Calculated properties

Formula & Symmetry & System & Method & Remark & Result \\
\hline
PbB$_4$O$_7$ & Pmn2$_1$ & Pb-site Nd & r2SCAN with HSE06 band edges & further charges may be stable & unpaired electrons outside 4f shells (charge +1) 0.00; unpaired electrons outside 4f shells (charge 0) 1 \\
orthorhombic Ba$_2$SiO$_4$ & - & Pm$_{\mathrm{Ba}}$ center, on the 4c site with fractional coordinates (0.01, 0.25, 0.19) & r2SCAN with HSE06 band edges & further charges may be stable & unpaired electrons outside 4f shells (charge +1) 0.00; unpaired electrons outside 4f shells (charge 0) 1 \\
1:2 ordered perovskite Ta$_2$MgBa$_3$O$_9$ & - & Tb$_{\mathrm{Ba}}$ center, at (0, 0, 0), Wyckoff 1a & r2SCAN with HSE06 band edges & further charges may be stable & unpaired electrons outside 4f shells (charge +1) 0.00; unpaired electrons outside 4f shells (charge 0) 1 \\
Y3CuSiS7 & P63 & Ho on Y's site & r2SCAN with HSE06 band edges & - & unpaired electrons outside 4f shells (charge +1) 1; unpaired electrons outside 4f shells (charge 0) 0.00 \\
AuPS4 & P-1 & Ho on Au's site, site 1h at 0.5 0.5 0.5 & r2SCAN+rVV10 with HSE06 band edges & - & unpaired electrons outside 4f shells (charge +1) 1; unpaired electrons outside 4f shells (charge 0) 0.00; unpaired electrons outside 4f shells (charge -2) 0.00 \\